Task: estimate the r²SCAN result for RbSi in I41/acd.
Answer: me* in the ab plane 0.42 m₀ and me* along c 0.47 m₀

Task: estimate the r2SCAN+rVV10 result for VOF3 in P21/c.
Answer: effective mass of electrons at an angle of 16° to the crystallographic c axis 15 m₀, electron effective mass along the b axis 25 m₀ and electron effective mass at 16° from the normal to the bc plane 37 m₀

Task: estimate the r²SCAN result for ZnSnF4 in C2/c.
Answer: effective mass of electrons at an angle of 13° to the crystallographic c axis 0.92 m₀, electron effective mass at 13° from the normal to the bc plane 1.7 m₀ and electron effective mass along the b axis 3.8 m₀

Q: What does r²SCAN give for Ca2ZnPN in P21/m?
A: The electron effective mass along the b axis is 0.76 m₀, the electron effective mass at 19° from the normal to the bc plane is 0.90 m₀ and the effective mass of electrons at an angle of 19° to the crystallographic c axis is 1.4 m₀.

Q: What does r2SCAN+U give for Ca2CoSbO6 in P21/c?
A: The electron effective mass along the b axis is 15 m₀, the me* (8° from [100]) is 16 m₀ and the effective electron mass at 8° to the ab-plane normal is 24 m₀.

Task: estimate the r2SCAN+U result for TbCrO4 in I4122.
Answer: me* in the ab plane 7.2 m₀ and me* along c 2.2 m₀

Task: estimate the r2SCAN+rVV10 result for Na3Ag3Sb2 in R-3m.
Answer: me* in the ab plane 0.19 m₀ and me* along c 0.48 m₀

Q: What does r²SCAN give for CeHTe in P-6m2?
A: The me* in the ab plane is 2.1 m₀ and the me* along c is 2.3 m₀.